crystal; symmetry; case; functional; remark; result
Fe4CoGa; P3m1; double counting: fixed, bands: pbesol, kelvin: 600; PBEsol+DMFT at 600 K with a fixed double counting; -; "magnetic-ion character at the poorer band edge in DMFT, set to 0 if gapless or if a wide band determines the gap 0.00 %; DMFT lasting moment m averaged over the Fe sites 1.83 μB"
MnInSi; Pmmm; -; PET-OMat-S (machine-learned potential); -; ΔH_f 0.1 eV/atom
CuPtWO6; Pc; at 300 K; r²SCAN; -; "a-axis κ_ph within one 100 nm crystallite 5.3 W/m-K; lattice thermal conductivity κ_L of an individual 100 nm crystallite along the b axis 4.9 W/m-K; lattice thermal conductivity κ_L of an individual 100 nm crystallite along the c axis 5.5 W/m-K"
TiCo3H; Pm-3m; -; r²SCAN; -; "C_abs/V of a small sphere in water (400–700 nm) 7.0 μm²/μm³; C_abs/V of a small sphere in water (700–1350 nm) 1.6 μm²/μm³"
RbAg2VCl8; P-1; -; r²SCAN+rVV10; -; "ΔE_hull 50 meV per atom; E_coh per atom 3.13 eV/atom; density 3.61 g/cc"
cubic thulium dihydride; -; -; r²SCAN; -; "C_abs/V of a small sphere in water (400–700 nm) 7.1 μm²/μm³; C_abs/V of a small sphere in water (700–1350 nm) 35 μm²/μm³"
AgAl5Se8; P-42m; at 600 K; r²SCAN+rVV10; -; "κ-weighted median phonon group velocity for transport along the most conductive direction 1.4 km/s; median lifetime of phonons carrying heat along the best-conducting direction 4.4 ps"
Rb2AgBrCl6; I4/mmm; -; r²SCAN+rVV10; -; "mean atoms-in-molecules (AIM) basin volume for Rb 31.2 Å3; mean atoms-in-molecules (AIM) basin volume for Ag 16.0 Å3; mean atoms-in-molecules (AIM) basin volume for Br 20.9 Å3; mean atoms-in-molecules (AIM) basin volume for Cl 31.7 Å3"
C5H5Cl3Ti; P21/m; at 1.5 GPa; rVV10; -; computed lowest direct bandgap 2.347 eV
cubic perovskite caesium calcium chloride; Pm-3m; -; BLYP; -; average volume per atom 34 Å^3/atom
CaMg4Pd15; P4/mmm; -; r²SCAN; -; ΔH_f -0.5 eV/atom
antiperovskite Sc3InC; -; -; r²SCAN; -; "C_abs/V of a small sphere in water (400–700 nm) 10 μm²/μm³; C_abs/V of a small sphere in water (700–1350 nm) 4.4 μm²/μm³"
Zn4SSe2Te; I-42m; -; GGA-PBEsol; doubtful; static dielectric constant 11
ZnGa2Se4 (zinc selenogallate); P-42m; at 300 K; r²SCAN; -; "lattice thermal conductivity 10 W/m-K; isotopically pure lattice thermal conductivity 11 W/m-K; phonon thermal conductivity for a grain size of 100 nm 5.4 W/m-K; lattice thermal diffusivity α_L 6.2 mm²/s; isochoric heat capacity per unit volume 1.63 MJ/(m³ K); mode-heat-capacity-weighted average anharmonic linewidth as a percentage of frequency 0.65"
TeO2 (tellurium(IV) oxide); Fdd2; electron carriers; r²SCAN + spin-orbit coupling; -; "absolute Seebeck coefficient S(T = 600 K) at doping level N = 1e+18 cm⁻³ -567 μV/K; absolute Seebeck coefficient S(T = 600 K) at doping level N = 1e+19 cm⁻³ -371 μV/K; absolute Seebeck coefficient S(T = 600 K) at doping level N = 1e+20 cm⁻³ -198 μV/K; absolute Seebeck coefficient S(T = 600 K) at doping level N = 1e+21 cm⁻³ -106 μV/K"
Pr2Be2GeO7; P-42_1m; -; r²SCAN; -; "Pr RMS displacement per axis at 0 K 0.031 Å; Be RMS displacement per axis at 0 K 0.059 Å; Ge RMS displacement per axis at 0 K 0.033 Å; O RMS displacement per axis at 0 K 0.054 Å"
MnRuPdGa; F-43m; -; r²SCAN; -; "bare plasma frequency ω_pl 3.29 eV; square root of the mean-square Fermi velocity 3.16 ×10⁵ m/s; electrical resistivity times electron MFP 15.8 ×10⁻¹⁶ Ω m²"
GaN (gallium mononitride); -; cadmium substituting for gallium adjacent to cadmium substituting for gallium (Cd_Ga–Cd_Ga); HSE; another spin is within 0.1 eV; magnetic moment (q = +1) 3 μB
Y3Mn2N6; I4/mmm; -; r²SCAN; -; "mean Bader charge on yttrium atoms 2.06 e; mean Bader charge on manganese atoms 1.54 e; mean Bader charge on nitrogen atoms -1.54 e"
I4/mmm Mn2Au(001) on P-421m BaSe3(001); -; -; r²SCAN+rVV10; -; "smallest cross-interface atomic separation 2.44 Å; interface dipole (ID) -1.31 eV"
CaAg3O4; Pm-3n; -; r²SCAN; -; maximum oxygen nuclear quadrupole resonance (NQR) frequency 2.06 MHz
Na2Al2O(BO3)2; Cc; -; r²SCAN; -; energy spacing of the two uppermost valence bands 0.00 eV
Ir7PtBe2Ga6; P4mm; -; r²SCAN; -; net spin moment 0.0 μB/atom
HfPd8Zn2; C2/m; -; r²SCAN; -; "R(450 nm) 54 %; R(550 nm) 57 %; R(633 nm) 59 %; R(650 nm) 59 %"